First-principles data

## orthorhombic K2OsCOBr5 (space group Pnma, no. 62)
r2SCAN+rVV10 results
n-type DOS effective mass: 18 mₑ
Nc at 300 K: 1.9e+21 cm⁻³
energy separation to the next conduction band of the same spin: 0.00 eV
valence-band hole effective mass: 3.3 mₑ
hole density-of-states effective mass: 6.2 mₑ
300 K effective density of valence-band states NV: 3.9e+20 cm⁻³

## C15H18Cl2O (space group C2)
r2SCAN+rVV10 results
n-type DOS effective mass: 9.1 mₑ
Nc at 300 K: 6.9e+20 cm⁻³
energy separation between the two lowest conduction bands: 0.01 eV
valence-band hole effective mass: 9.7 mₑ
hole density-of-states effective mass: 7.8 mₑ
300 K effective density of valence-band states NV: 5.4e+20 cm⁻³

## orthorhombic Y3O2F5 (space group Pnma, no. 62)
DFT (r2SCAN) results
n-type DOS effective mass: 0.76 mₑ
Nc at 300 K: 1.7e+19 cm⁻³
energy separation between the two lowest conduction bands: 0.05 eV
valence-band hole effective mass: 2.7 mₑ
hole density-of-states effective mass: 6.6 mₑ
300 K effective density of valence-band states NV: 4.3e+20 cm⁻³

## monoclinic Na3Cd2PaS6 (space group C2/m, no. 12)
DFT (r2SCAN) results
n-type DOS effective mass: 31 mₑ
Nc at 300 K: 4.4e+21 cm⁻³
energy separation between the two lowest conduction bands: 0.16 eV
valence-band hole effective mass: 1.3 mₑ
hole density-of-states effective mass: 3.2 mₑ
300 K effective density of valence-band states NV: 1.4e+20 cm⁻³

## Hg2Ta2F11 (space group C2/c)
DFT (r2SCAN) results
n-type DOS effective mass: 4.2 mₑ
Nc at 300 K: 2.2e+20 cm⁻³
energy separation between the two lowest conduction bands: 0.93 eV
valence-band hole effective mass: 0.29 mₑ
hole density-of-states effective mass: 3.7 mₑ
300 K effective density of valence-band states NV: 1.8e+20 cm⁻³

## Ba(BrO3)2·H2O (space group C2/c)
DFT (r2SCAN) results
n-type DOS effective mass: 3.2 mₑ
Nc at 300 K: 1.4e+20 cm⁻³
energy separation between the two lowest conduction bands: 0.23 eV
valence-band hole effective mass: 5.3 mₑ
hole density-of-states effective mass: 11 mₑ
300 K effective density of valence-band states NV: 9.3e+20 cm⁻³

## monoclinic Tl2SrZnF6 (space group C2/m, no. 12)
DFT (r2SCAN) results
n-type DOS effective mass: 0.54 mₑ
Nc at 300 K: 9.9e+18 cm⁻³
energy separation between the two lowest conduction bands: 1.22 eV
valence-band hole effective mass: 3.2 mₑ
hole density-of-states effective mass: 9.5 mₑ
300 K effective density of valence-band states NV: 7.3e+20 cm⁻³

## defect chalcopyrite ZnGa2Se4 (space group I-4)
DFT (r2SCAN) results
n-type DOS effective mass: 0.17 mₑ
Nc at 300 K: 1.8e+18 cm⁻³
energy separation between the two lowest conduction bands: 1.09 eV
valence-band hole effective mass: 0.82 mₑ
hole density-of-states effective mass: 2.3 mₑ
300 K effective density of valence-band states NV: 9e+19 cm⁻³

## CsNa2InBr6 (space group R3)
r2SCAN+rVV10 results
n-type DOS effective mass: 0.75 mₑ
Nc at 300 K: 1.6e+19 cm⁻³
energy separation between the two lowest conduction bands: 2.49 eV
valence-band hole effective mass: 5.3 mₑ
hole density-of-states effective mass: 13 mₑ
300 K effective density of valence-band states NV: 1.2e+21 cm⁻³

## monoclinic PbAs2O4 (space group P21/c, no. 14)
DFT (r2SCAN) results
n-type DOS effective mass: 1.0 mₑ
Nc at 300 K: 2.6e+19 cm⁻³
energy separation between the two lowest conduction bands: 0.24 eV
valence-band hole effective mass: 1.5 mₑ
hole density-of-states effective mass: 2.1 mₑ
300 K effective density of valence-band states NV: 7.5e+19 cm⁻³

## tetragonal LiMnO2 (space group I41/amd)
r2SCAN+U results
n-type DOS effective mass: 4.4 mₑ
Nc at 300 K: 2.3e+20 cm⁻³
energy separation to the next conduction band of the same spin: 0.03 eV
valence-band hole effective mass: 2.6 mₑ
hole density-of-states effective mass: 3.8 mₑ
300 K effective density of valence-band states NV: 1.9e+20 cm⁻³

## orthorhombic CaMg2MoN4 (space group Pmn21, no. 31)
DFT (r2SCAN) results
n-type DOS effective mass: 6.0 mₑ
Nc at 300 K: 3.7e+20 cm⁻³
energy separation between the two lowest conduction bands: 0.00 eV
valence-band hole effective mass: 3.6 mₑ
hole density-of-states effective mass: 5.7 mₑ
300 K effective density of valence-band states NV: 3.4e+20 cm⁻³